compound & space group & theory & unit cell volume (Z = 4) [Å³] & volume per atom [Å³] \\
\hline
Nb2VC2 & C2/c & DFT (r2SCAN) & 246.0 & 12.30 \\